Calculated properties

At the r2SCAN+D4 level, cinnabar-type mercuric telluride shows a density of 8.66 g/cm³ and an E_hull (compound itself excluded from the hull) of 23 meV per atom. Experimentally, HgTe (F-43m) has a density of 8.17 g/cm³. According to r2SCAN, AgAs2La (space group #11) (non-spin-polarized) has a formation enthalpy of -1.0 eV per atom. According to HSE (25% exact exchange in Si, 33% in Ge) defect energies with mass action, Ge, doped with 10^20.62 cm⁻³ Ga, grown at 900 °C has a common logarithm of the solubility per cubic centimeter of 20.72. According to PET-MAD-S 1.6+D3(BJ) (machine-learned potential), an ultrathin sheet of gallium(II) sulfide (space group #160) (4-layer-thick film) has a cleavage energy E_cl of 0.3 J/m2. According to PET-MAD-S 1.6 (machine-learned potential), HfN2Ti (space group #129) (remark: without LO-TO splitting) has a top zone-centre optical mode of 599 cm⁻¹. According to r2SCAN+U, Cl4F2Rb2U (space group #12) has a formation enthalpy of -2.7 eV per atom. According to r2SCAN+rVV10, F5RbSn2 (space group #11) has a V/N of 19 Å³/atom. At the r2SCAN level, AsNaPd (space group #63) shows a formation enthalpy of -0.6 eV per atom.